Computed values

Q: What does LAK give for Ba2SrRhSe6 (space group Fm-3m)?
A: The density of states within about 0.2 eV of the Fermi level is 0.910 states/eV per atom, the spin polarisation near the Fermi level is -67.64 % and the largest spin moment on one atom is 0.377 μB.